- ZrTa6Sn6 [P6/mmm, no. 191]: r2SCAN bulk modulus B 128 GPa
- La10Si8O3(10-10) (P6/mmm) on a Ca4P2O(001) (I4/mmm) substrate: r2SCAN+rVV10 shortest interatomic distance across the interface 2.88 Å, interfacial dipole 0.61 eV
- LaMnC [P4/nmm, no. 129]: r2SCAN+rVV10 average volume per atom 17.4 A^3/atom
- MnFe4Pt3Ni2 [C2/m, no. 12], substitutional cobalt on the nickel site (Co_Ni), sublattice concentration 1/6: r2SCAN (remark: doubtful: the cells may differ in a second way, such as a distortion that only some of them made, so their differences needn't come from the stated change) a 8.127 Å, b lattice parameter 3.836 Å, c-axis lattice parameter 8.503 Å, average distance from the dopant site to its 12 nearest neighbors 2.643 Å, relative variation of the volume per atom 0.455 %
- Rb4Ca3H10 [I4/mmm, no. 139]: r2SCAN maximum phonon wavenumber 1323 1/cm, average phonon frequency ⟨ω⟩ 459 1/cm, first-moment Debye temperature 881 K, largest frequency gap in the phonon band structure 163 1/cm, ZPE 85.4 meV atom⁻¹, specific heat capacity at constant volume cV (T = 298 K) 0.607 J/(g K)
- GaAlN2 [I-42d, no. 122]: r2SCAN (remark: without LO-TO splitting) highest Γ-point phonon frequency 725 1/cm
- Ga2AlTe3 [C2/m], (20-1) surface: r2SCAN+D4 surface energy σ 0.10 J/m2
- K3NaZn12O14 [Pm, no. 6]: HSE06 theoretical lowest direct bandgap 2.47 eV
- SrLaNiO4 [I4mm, no. 107]: HSE06 theoretical band gap in one spin channel 3.55 eV
- Au3Si [Pmmn, no. 59]: r2SCAN (ρλ)_max (worst transport axis) 18.7 ×10⁻¹⁶ Ω m²
- Sc2InBN4 [R3m]: rev-vdW-DF2 hole effective mass (harmonic mean over directions) 0.574 mₑ
- kyanite-type Al2GeO5: r2SCAN Fröhlich α (electrons) 1.59, e⁻ polaron binding energy 154 meV, electron polaron mass 0.58 mₑ, Fröhlich α (holes) 4.29, stabilisation energy of the hole polaron 433 meV
- CaY3Al8 [R3m, no. 160]: r2SCAN average volume per atom 20.4 A^3/atom
- 2H-MoSe2 [P63/mmc]: r2SCAN+rVV10 κL along the highest-κ direction at room temperature (r2SCAN, BTE) 49.22 W/(m K), isotope effect P = κ_pure/κ_nat − 1 on the lattice thermal conductivity at room temperature in vdW-corrected r2SCAN 9.8 %
- U2NiC3(001) slab [Pnma, no. 62]: r2SCAN (remark: on (001), next to U) H2 dissociation TS energy (r2SCAN) -0.13 eV
- Y2Co3NiGe4 [P-4m2, no. 115]: r2SCAN n(Y 4d) per atom summed over filled states 2.1, occupied Y 4d band center relative to the Fermi level -2.80 eV, n(Co 3d) per atom summed over filled states 8.0, occupied Co 3d band center relative to the Fermi level -1.65 eV, n(Ni 3d) per atom summed over filled states 8.9, occupied Ni 3d band center relative to the Fermi level -2.05 eV
- Ruddlesden–Popper Sr3Ti2O7 [I4/mmm]: r2SCAN bulk modulus B 154 GPa
- BiAlGeO5 [C2/c]: r2SCAN magnitude of the Al quadrupole coupling constant 13.0 MHz, highest pure quadrupole resonance frequency of aluminum 3.81 MHz, principal component of the electric field gradient at the germanium site -4.92 ×10²¹ V/m², electric field gradient asymmetry η at the germanium nucleus 0.94, magnitude of the Ge quadrupole coupling constant 23.3 MHz, highest pure quadrupole resonance frequency of germanium 3.59 MHz
- Zr2Co2Ga [Immm, no. 71]: r2SCAN imaginary part of the dielectric constant due to interband transitions at 0.5 eV 53, imaginary part of the dielectric constant due to interband transitions at 0.75 eV 44, imaginary part of the dielectric constant due to interband transitions at 1 eV 38, imaginary part of the dielectric constant due to interband transitions at 1.25 eV 33, imaginary part of the dielectric constant due to interband transitions at 1.5 eV 29, imaginary part of the dielectric constant due to interband transitions at 2 eV 20
- Fr2TlScF6 [Fm-3m, no. 225]: r2SCAN me* (DOS) 2.5 mₑ, Nc at room temperature 1e+20 cm⁻³, ΔE to next CB 0.44 eV, valence-band hole effective mass 1.4 mₑ, hole DOS effective mass 3.2 mₑ, effective density of states at the valence band edge at room temperature 1.5e+20 cm⁻³
- LaPt2Zn [R-3m, no. 166]: r2SCAN imaginary part of the dielectric constant due to interband transitions at 3 eV 11, imaginary part of the dielectric constant due to interband transitions at 5 eV 6.6
- Al2Se3 [Pnma, no. 62]: r2SCAN me* (DOS) 1.8 mₑ, Nc at room temperature 6.1e+19 cm⁻³, ΔE to next CB 0.00 eV, valence-band hole effective mass 1.4 mₑ, hole DOS effective mass 3.9 mₑ, effective density of states at the valence band edge at room temperature 1.9e+20 cm⁻³
- Mg5Zn2Sn [I4/mcm, no. 140]: r2SCAN Zn 3d partial density of states at the Fermi level per eV per Zn atom 0.005, Sn 5s partial density of states at the Fermi level per eV per Sn atom 0.045, Sn 5p partial density of states at the Fermi level per eV per Sn atom 0.34
- La3SbSe2 [Immm, no. 71]: r2SCAN+rVV10 mean atoms-in-molecules (AIM) basin volume for La 23.9 Å^3, mean atoms-in-molecules (AIM) basin volume for Sb 42.0 Å^3, mean atoms-in-molecules (AIM) basin volume for Se 34.2 Å^3
- ZnGeAsP [R3m, no. 160]: r2SCAN (remark: may be too low, without LO-TO splitting) maximum phonon wavenumber 395 1/cm
- vacancy-ordered double perovskite Cs2ZrBr6: PET-OMat-S+D3(BJ) (machine-learned potential) bulk modulus B 14 GPa
- Pb2NpCl8 [C2/m, no. 12]: r2SCAN+rVV10 ΔE_hull 33 meV atom⁻¹, energy of cohesion 3.72 eV atom⁻¹, calculated density 4.81 g/cm³, heat of formation with spin-orbit effects included -1.699 eV atom⁻¹
- Sc2NiRh [P4/mmm, no. 123]: r2SCAN ε1 at 633 nm -3.7, imaginary dielectric function ε2(633 nm) 8.1
- BaSrZn2Ge2 [P-3m1]: r2SCAN (remark: metallic, and in good metals electrons carry most of the heat) Pugh ratio (K/G) 1.31, longitudinal sound velocity vL 4.28 km/s, transverse elastic wave velocity vt 2.63 km/s, average sound speed v_avg 2.91 km/s, Debye temperature TD 292 K, κL,min 0.61 W/(m K)
- Mg2(SeO3)F2 [Pnma, no. 62], substitutional sulfur on the fluorine site (S_F): DD-RSH-CAM (remark: further charges may be stable) (0/-) acceptor level above the valence band 4.79 eV, (0/-) acceptor level below the conduction band 4.34 eV
- Ca15NiIr4O24 [C2, no. 5]: HSE06 max. abs. magnetic moment per Ni atom (within atomic spheres) 1.69 μ_B, max. abs. magnetic moment per Ir atom (within atomic spheres) 0.50 μ_B
- CrPt2Zn [I4/mmm, no. 139]: r2SCAN modulus of rigidity 90.3 GPa, Young's modulus E 235 GPa, Poisson's ratio (μ) 0.30, calculated density 14.7 g/cm³, bulk modulus B 196 GPa, universal anisotropy index A^U 0.55